DFT results

Q: What does r²SCAN give for InHfSbO6 [P-31c]?
A: The constant-volume specific heat capacity at 298 K is 0.330 J g⁻¹ K⁻¹.

Task: estimate the r²SCAN result for Ta4Sb [I4/m].
Answer: real part of the relative permittivity at 633 nm 9.0 and ε2 at 633 nm 22

Task: estimate the r2SCAN+rVV10 result for triclinic C8H16Ag2N8Pt [No. 2].
Answer: calculated Eg (direct) 2.66 eV and calculated energy gap including spin-orbit interaction 2.52 eV

Q: What does HSE give for K2NiF4-type Sr2FeO4?
A: The calculated spin-resolved band gap (one channel) is 2.36 eV.